First-principles data

FeNi2 [Immm] was studied in r²SCAN with spin-orbit coupling in second variation, where its orbital magnetic moment of the most magnetic atom (r2SCAN) equals 0.050 Bohr magnetons.